Calculated properties

[r2SCAN+U+V (U and V by linear response)] Co3O2F4 (P21/c), element: Co: maximum atomic moment m_max within r²SCAN+U+V = 2.89 Bohr magnetons